Computed values

Q: What does DFT (r2SCAN) give for a-SiO2/largely crystalline HfO2 with a mixed PmO_x–MgO_x layer (75% Pm, 25% Mg) (remark: a learned potential made the glass)?
A: The Vt shift is -0.619 V, the thickness gain is 2.385 Å and the per-cation energy referenced to the corresponding crystalline oxide is -0.211 eV.

Q: What does DFT (r2SCAN) give for a-SiO2/largely crystalline HfO2 with a mixed AlO_x–HgO_x layer (50% Al, 50% Hg) (remark: a learned potential made the glass)?
A: The Vt shift is -0.323 V, the thickness gain is 2.265 Å and the per-cation energy referenced to the corresponding crystalline oxide is 0.178 eV.

Task: estimate the DFT (r2SCAN) result for amorphous SiO2/largely crystalline HfO2 with a mixed oxide layer of 50% Sr and 50% Zr at 10.9×10¹⁴ cations/cm² (remark: a learned potential made the glass; this method failed its lab check).
Answer: Vt shift -0.906 V, thickness gain 3.846 Å and per-cation energy referenced to the corresponding crystalline oxide -0.418 eV

Task: estimate the DFT (r2SCAN) result for a-SiO2/largely crystalline HfO2 with a mixed TaO_x–LiO_x layer (75% Ta, 25% Li) (remark: a learned potential made the glass).
Answer: Vt shift -0.517 V, thickness gain 2.715 Å and per-cation energy referenced to the corresponding crystalline oxide -0.029 eV

Q: What does DFT (r2SCAN) give for a-SiO2/largely crystalline HfO2 with a mixed DyO_x–GdO_x layer (50% Dy, 50% Gd) (remark: a learned potential made the glass)?
A: The Vt shift is -0.397 V, the thickness gain is 2.571 Å and the per-cation energy referenced to the corresponding crystalline oxide is -0.126 eV.